Calculated properties

crystal; functional; remark; static relative permittivity
non-crystalline Si21.3B10.5Al2.5Ba1.8O63.9; DFT-r2SCAN; a learned potential made the glass; 4.735